formula & symmetry & method & result \\
\hline
Sr3InCrO6 & R-3c & r²SCAN+U & second-order elastic constant C$_{11}$ 205 GPa; second-order elastic constant C$_{12}$ 75.6 GPa; second-order elastic constant C$_{13}$ 59.0 GPa; second-order elastic constant C$_{33}$ 290 GPa; second-order elastic constant C$_{44}$ 61.8 GPa; second-order elastic constant C$_{14}$ 8.0 GPa \\
KMgBO$_3$ & P2$_1$3, No. 198 & r2SCAN & second-order elastic constant C$_{11}$ 91.9 GPa; second-order elastic constant C$_{12}$ 47.3 GPa; second-order elastic constant C$_{44}$ 28.9 GPa \\